At the PBEsol+D3(BJ) level, Cd5SSe4 (R3m, #160) shows a hole eff. mass (directional harmonic avg.) of 0.167 m0.
According to DFT (PBEsol), MgZnCdSe2Te (Cmc21, #36) has a hole eff. mass (directional harmonic avg.) of 0.282 m0 and an energy relative to the composition-weighted average of MgZn2Se2Te and MgCd2Se2Te in their Cmc21 forms of -5.264 meV/atom.
At the TASK level, beta-acetonitrile (ethanenitrile) (Cmc21, #36) (6 GPa) shows a hole eff. mass (directional harmonic avg.) of 1.278 m0.